Calculated properties

Calculations on the (311) orthorhombic NbRuB surface (Pmma, No. 51) with r2SCAN (remark: on (311), with the saddle 0.78 eV below the gas) yield an E_a(H2O(g) dissociative adsorption, r2SCAN) of 0.00 eV.